{"compound": "Cu₂AgAl", "space_group": "Pmmn", "method": "r2SCAN meta-GGA", "volume of the conventional unit cell [Å³]": 108.8, "number of atoms in the cell": 8}
{"compound": "NiCoGeO4", "space_group": "Imma", "method": "r2SCAN+U", "volume of the conventional unit cell (Z = 4) [Å³]": 284.5}